Simulation summary

r2SCAN+U shifted to the HSE06 gap gives GaCrF₅ (#71) an optical absorption edge at 1 μm⁻¹ (direct transitions only) of 5.50 eV, a theoretical absorption onset relative to the band gap of 1.84 eV, an optical absorption edge at 10 μm⁻¹ (direct transitions only) of 8.83 eV, an α_direct at λ = 589 nm of 0.00 per μm and an ideal PCE at 0.5 μm absorber thickness (direct transitions only) of 0.1 %.
r2SCAN+U+rVV10 shifted to the HSE06 gap gives CdMn₅Cl₁₂ (#12) an optical absorption edge at 1 μm⁻¹ (direct transitions only) of 5.36 eV, a theoretical absorption onset relative to the band gap of 0.64 eV, an optical absorption edge at 10 μm⁻¹ (direct transitions only) of 6.32 eV, an α_direct at λ = 589 nm of 0.00 per μm and an ideal PCE at 0.5 μm absorber thickness (direct transitions only) of 0.0 %.
r2SCAN shifted to the HSE06 gap predicts that Ra₂EuBiO₆ (#12) has an optical absorption edge at 1 μm⁻¹ (direct transitions only) of 3.36 eV, a theoretical absorption onset relative to the band gap of 0.14 eV, an optical absorption edge at 10 μm⁻¹ (direct transitions only) of 4.91 eV, an α_direct at λ = 589 nm of 0.00 per μm and an ideal PCE at 0.5 μm absorber thickness (direct transitions only) of 2.1 %.
r2SCAN+rVV10 shifted to the HSE06 gap predicts that CaPb2O2Br2 (C2/m) has an optical absorption edge at 1 μm⁻¹ (direct transitions only) of 3.49 eV, a theoretical absorption onset relative to the band gap of 0.10 eV, an optical absorption edge at 10 μm⁻¹ (direct transitions only) of 4.61 eV, an α_direct at λ = 589 nm of 0.00 per μm and an ideal PCE at 0.5 μm absorber thickness (direct transitions only) of 1.2 %.
r2SCAN shifted to the HSE06 gap predicts that BaCaSn2O6 (Pmn21) has an optical absorption edge at 1 μm⁻¹ (direct transitions only) of 3.67 eV, a theoretical absorption onset relative to the band gap of 0.32 eV, an optical absorption edge at 10 μm⁻¹ (direct transitions only) of 4.49 eV, an α_direct at λ = 589 nm of 0.00 per μm and an ideal PCE at 0.5 μm absorber thickness (direct transitions only) of 0.9 %.
r2SCAN shifted to the HSE06 gap gives Na₂Ho₂B₂TeO₁₀ (#14) (remark: 4f levels left out) an optical absorption edge at 1 μm⁻¹ (direct transitions only) of 5.50 eV, a theoretical absorption onset relative to the band gap of 0.47 eV, an optical absorption edge at 10 μm⁻¹ (direct transitions only) of 5.92 eV, an α_direct at λ = 589 nm of 0.00 per μm and an ideal PCE at 0.5 μm absorber thickness (direct transitions only) of 0.0 %.
r2SCAN shifted to the HSE06 gap predicts that KNaLaNbO₅ (#129) has an optical absorption edge at 1 μm⁻¹ (direct transitions only) of 5.65 eV, a theoretical absorption onset relative to the band gap of 0.58 eV, an optical absorption edge at 10 μm⁻¹ (direct transitions only) of 5.75 eV, an α_direct at λ = 589 nm of 0.00 per μm and an ideal PCE at 0.5 μm absorber thickness (direct transitions only) of 0.0 %.
r2SCAN+rVV10 shifted to the HSE06 gap gives C₁₃H₁₄Br₂ (#2) an optical absorption edge at 1 μm⁻¹ (direct transitions only) of 5.41 eV, a theoretical absorption onset relative to the band gap of 0.13 eV, an optical absorption edge at 10 μm⁻¹ (direct transitions only) of 6.20 eV, an α_direct at λ = 589 nm of 0.00 per μm and an ideal PCE at 0.5 μm absorber thickness (direct transitions only) of 0.0 %.
r2SCAN shifted to the HSE06 gap gives Rb2BO2(OH) (Pnma) an optical absorption edge at 1 μm⁻¹ (direct transitions only) of 5.74 eV, a theoretical absorption onset relative to the band gap of 0.83 eV, an optical absorption edge at 10 μm⁻¹ (direct transitions only) of 7.66 eV, an α_direct at λ = 589 nm of 0.00 per μm and an ideal PCE at 0.5 μm absorber thickness (direct transitions only) of 0.0 %.
r2SCAN+rVV10 shifted to the HSE06 gap predicts that C₈H₁₈O₁₂U (#2) has an optical absorption edge at 1 μm⁻¹ (direct transitions only) of 4.60 eV, a theoretical absorption onset relative to the band gap of 0.02 eV, an optical absorption edge at 10 μm⁻¹ (direct transitions only) of 5.46 eV, an α_direct at λ = 589 nm of 0.00 per μm and an ideal PCE at 0.5 μm absorber thickness (direct transitions only) of 0.0 %.
r2SCAN shifted to the HSE06 gap gives SnOF₂ (#4) an optical absorption edge at 1 μm⁻¹ (direct transitions only) of 3.41 eV, a theoretical absorption onset relative to the band gap of 0.26 eV, an optical absorption edge at 10 μm⁻¹ (direct transitions only) of 4.98 eV, an α_direct at λ = 589 nm of 0.00 per μm and an ideal PCE at 0.5 μm absorber thickness (direct transitions only) of 1.8 %.
r2SCAN+rVV10 shifted to the HSE06 gap gives Rb₃NdTb₂Se₆ (#12) (remark: 4f levels left out) an optical absorption edge at 1 μm⁻¹ (direct transitions only) of 3.35 eV, a theoretical absorption onset relative to the band gap of 0.68 eV, an optical absorption edge at 10 μm⁻¹ (direct transitions only) of 3.46 eV, an α_direct at λ = 589 nm of 0.00 per μm and an ideal PCE at 0.5 μm absorber thickness (direct transitions only) of 1.6 %.
r2SCAN shifted to the HSE06 gap predicts that KLaFe(CN)₆ (#163) has an optical absorption edge at 1 μm⁻¹ (direct transitions only) of 5.21 eV, a theoretical absorption onset relative to the band gap of 0.05 eV, an optical absorption edge at 10 μm⁻¹ (direct transitions only) of 5.32 eV, an α_direct at λ = 589 nm of 0.00 per μm and an ideal PCE at 0.5 μm absorber thickness (direct transitions only) of 0.0 %.